Computed values

r2SCAN+rVV10 gives As6 Cd2 Zn1 (space group F222) a density of 5.78 g/cm³, an energy above competing phases of 26 meV/atom and a cohesive energy of 2.65 eV/atom.

r2SCAN predicts that hP6-tungsten diboride has a density of 11.93 g/cm³, an energy above competing phases of -33 meV/atom, a cohesive energy of 7.15 eV/atom and a states at Fermi level of 0.11 per eV per atom. In the lab, WB2 (hexagonal) shows a density of 12.75 g/cm³.

r2SCAN predicts that a random alloy of Cr₀.₃₇₅Zr₀.₆₂₅O₂ (space group P2₁/c) has a density of 5.58 g/cm³.

r2SCAN+rVV10 gives amorphous Zr58Al37Ti5 oxide (remark: a learned potential made the glass) a density of 4.70 g/cm³.

r2SCAN gives Cr3 F6 Li8 Si6 (space group I4/mmm) a density of 3.43 g/cm³, an energy above competing phases of 72 meV/atom, a cohesive energy of 4.16 eV/atom and a states at Fermi level of 0.11 per eV per atom.

r2SCAN+U predicts that K3 Mn2 O8 (space group R3̄m) has a density of 2.95 g/cm³.

r2SCAN+rVV10 predicts that amorphous Ge36As26Te38 (remark: a learned potential made the glass) has a density of 5.316 g/cm³, a Young's modulus of 30.810 GPa, a mean coordination of 2.970, a mean bond length of 2.587 Å and a formation energy of 0.074 eV/atom.

r2SCAN predicts that Sc2 Sr1 Te4 (space group Pnma) has a density of 5.24 g/cm³, an energy above competing phases of 0 meV/atom and a cohesive energy of 4.32 eV/atom.

r2SCAN+U predicts that monoclinic tungsten(IV) oxide has a density of 10.46 g/cm³. As measured, WO2 (P21/c) has a density of 10.82 g/cm³ (δ, theoretical (X-ray) density).

r2SCAN predicts that Al2 Ca3 Ga3 (space group Cmcm) has a density of 3.51 g/cm³, an energy above competing phases of -10 meV/atom, a cohesive energy of 3.25 eV/atom and a states at Fermi level of 0.27 per eV per atom.

r2SCAN predicts that N4 Ta2 Ti1 (space group R3̄m) has a density of 10.93 g/cm³, a cohesive energy of 6.90 eV/atom and a states at Fermi level of 0.21 per eV per atom.

r2SCAN+rVV10 gives S7 Ti1 V2 (space group P1̄) a density of 3.37 g/cm³, an energy above competing phases of 23 meV/atom, a cohesive energy of 4.71 eV/atom and a states at Fermi level of 0.12 per eV per atom.

PBEsol gives Al1 Ti1 V1 (space group I4mm) a density of 4.629 g/cm³, a mean distance to the nearest neighbour of 2.650 Å, a lattice constant a of 3.178 Å, a lattice constant c of 8.934 Å and a mean distance from the Ti site to its 12 nearest neighbours of 2.827 Å.

r2SCAN+rVV10 predicts that amorphous Ge10Se80Te10 (remark: a learned potential made the glass) has a density of 4.34 g/cm³.

vdW-DF-cx gives B1 C2 Li3 (space group C2/m) a density of 1.60 g/cm³, an energy above competing phases of 39 meV/atom and a states at Fermi level of 0.17 per eV per atom.

a learned potential gives a-As₂₈Ge₃₂Se₂₄.₈Te₁₅.₂ a density of 4.760 g/cm³, a number density of 34.456 atoms/nm³ and a mean coordination of 2.970.